DFT results

crystal	symmetry	case	theory	remark	result
BaGeOF4	Pbcm	interstitial O, in the growth that favours it most	r2SCAN with HSE06 band edges	-	formation energy with Fermi level at valence band top (charge 0) 3.13 eV; formation energy with Fermi level at valence band top (charge -1) 6.75 eV; formation energy with Fermi level at valence band top (charge -2) 10.09 eV
titanium silicide Ti₃Si₂	P6₃mc, no. 186	-	DFT (LDA)	-	density 4.56 g/cm³; energy above competing phases 21 meV/atom; states at Fermi level 0.68 per eV per atom
TiV₇ intermetallic	Im-3m, no. 229	-	DFT (r2SCAN)	-	volume 14.1 Å³ per atom
BiCo₂Nb₂NaSb₂	P3m1, no. 156	temperature: 300	Boltzmann equation in PET-MAD, on a structure that the potential relaxed and DFT didn't	-	share of the lattice thermal conductivity that is tunnelling between modes at 300 K by the Boltzmann equation in a learned potential 4.00 %; share of the heat-carrying phonons' scattering that is by four-phonon collisions at 300 K by the Boltzmann equation in a learned potential 6.0 %; free path beyond which half of the heat is carried at 300 K by the Boltzmann equation in a learned potential 25.8 nm; lattice thermal conductivity along a at 300 K by the Boltzmann equation in a learned potential 4.38 W/(m K); lattice thermal conductivity along b at 300 K by the Boltzmann equation in a learned potential 4.38 W/(m K); lattice thermal conductivity along c at 300 K by the Boltzmann equation in a learned potential 0.61 W/(m K)
melt-quenched amorphous Hf₂₂.₆Zr₈.₄Al₂.₇O₆₆.₂	-	-	r2SCAN+rVV10	a learned potential made the glass; this method failed its lab check; its conductivities tend to be low	Allen-Feldman thermal conductivity (100 K) 0.420 W/(m K); Allen-Feldman thermal conductivity (150 K) 0.592 W/(m K); Allen-Feldman thermal conductivity (200 K) 0.723 W/(m K); Allen-Feldman thermal conductivity (250 K) 0.820 W/(m K); Allen-Feldman thermal conductivity (400 K) 0.976 W/(m K); Allen-Feldman thermal conductivity (500 K) 1.02 W/(m K)
barium manganese nickel arsenide BaMnNiAs₂	I-4m2, no. 119	-	DFT (r2SCAN)	-	log moment slope with log volume 0.79; hydrostatic bulk modulus 57.9 GPa
MnP-type tungsten phosphide	-	boron at the phosphorus position, 1 of 16 replaced	DFT (r2SCAN)	-	density of states within about 0.4 eV of the Fermi level 0.409 states/eV per atom
In₂Cd₂PdNiLi₂	P-4m2, no. 115	-	DFT (r2SCAN)	-	colour CIELAB (L*) 78; colour CIELAB (a*) 3; colour CIELAB (b*) 1; colour CIELAB (C*) 3
ScHf2Zr7	Immm	-	DFT (r2SCAN)	-	mean Bader charge (Sc) 1.16 e; mean Bader charge (Hf) -0.84 e; mean Bader charge (Zr) 0.08 e
TaNb3N4	Cmm2	-	SevenNet-l3i5 (machine-learned potential)	-	formation energy -1.13 eV per atom
tetragonal IrTi	-	-	DFT (r2SCAN)	-	field gradient Vzz (Ti) -0.24 ×10²¹ V/m²; field gradient's asymmetry (Ti) 0.00; quadrupole coupling size (Ti) 1.45 MHz; highest NQR line (Ti) 0.312 MHz
C₁₂H₁₃ClN₂O₄	P2₁, no. 4	-	r2SCAN+rVV10	-	nearest neighbours (H–O) 0.98 Å; nearest neighbours (H–N) 1.01 Å; nearest neighbours (C–H) 1.08 Å; nearest neighbours (C–O) 1.26 Å; nearest neighbours (C–N) 1.33 Å; nearest neighbours (C–C) 1.36 Å
titanium ruthenium boride Ti₂RuB₂	P4/mbm, no. 127	(100) surface, d_slab = 11.6 Å	hybrid DFT (HSE06)	-	density of states within about 0.2 eV of the Fermi level 0.397 states/eV per atom
cubic CuI(100)/cubic GaSb(100) interface, fit 2	-	-	r2SCAN+rVV10	-	shortest distance across 2.48 Å
nickel palladium telluride Ni₃Pd₆Te	C2/m, no. 12	double counting: fixed, bands: r2scan, kelvin: 600	r2SCAN+DMFT at 600 K with a fixed double counting	-	magnetic ions' share of the states at the poorer edge of the gap by DMFT, taken as 0 if there is no gap or a wide band sets it 0.00 %
Cs2KRh(CN)6	P21/c	(001) surface, ending in N over half a plane of Cs and C, from the bulk band edges	hybrid DFT (HSE06)	-	surface electron affinity 0.43 eV
CoNi₅ intermetallic	P4/mmm, no. 123	uniaxially strained by +1.6% along [110], zero transverse strain	MEAM (force field)	-	lowest optical phonon at the zone centre (negative if imaginary) 104.8 cm⁻¹
Ni6In	R-3	-	PET-OMat-S (machine-learned potential)	-	elastic constant C11 276.8 GPa; elastic constant C12 136.5 GPa; elastic constant C13 97.32 GPa; elastic constant C33 274.2 GPa; elastic constant C44 27.79 GPa
MnCs₄SbCl₁₂	P4/mmm, no. 123	-	r2SCAN+U+rVV10	-	sizes of spin moments (with spin-orbit coupling, Mn) 3.77 μB
titanium tantalum gallium carbide TiTaGaC	P6₃mc, no. 186	-	DFT (r2SCAN)	-	colour CIELAB (L*) 74; colour CIELAB (a*) 4; colour CIELAB (b*) -2; colour CIELAB (C*) 4
ScZr₂Pd intermetallic	I4/mmm, no. 139	-	DFT (r2SCAN)	-	resistivity times mean free path along worst axis 21.2 ×10⁻¹⁶ Ω m²
La₄Pt₃Cu intermetallic	Pmm2, no. 25	-	DFT (r2SCAN)	-	mean interband ε2 from 800 to 2500 nm 22
α-quartz silica	P3₂21, no. 154	pair made of sulfur at the oxygen position and a silicon monovacancy	PBE0	-	transition level above valence band (+2/0) 4.23 eV; transition level above valence band (0/-2) 5.83 eV
K₃GdGe₃O₁₀H₂	Pnma, no. 62	-	DFT (r2SCAN)	-	electrons per atom (filled shells, K 3p) 6.0; band centre from the valence band top (filled shells, K 3p) -11.55 eV; electrons per atom (filled shells, Gd 5d) 1.2; band centre from the valence band top (filled shells, Gd 5d) -2.11 eV; electrons per atom (filled shells, Gd 4f) 7.1; band centre from the valence band top (filled shells, Gd 4f) -1.50 eV